compound & space group & expt. & theory & shear modulus [GPa] & Young's modulus [GPa] & lateral contraction ratio ν & density [g cm⁻³] & bulk modulus under hydrostatic loading [GPa] & A^U \\
\hline
Nd$_{2}$AlO$_{3}$N & No. 107 & density 7.23 g/cm³ (tetragonal, X-ray density from lattice parameters) & r²SCAN & 118 & 293 & 0.25 & 7.26 & 191 & 0.17 \\
Sr$_{2}$Ta$_{5}$O$_{9}$ & No. 123 & - & r²SCAN & 120 & 304 & 0.26 & 9.86 & 212 & 0.43 \\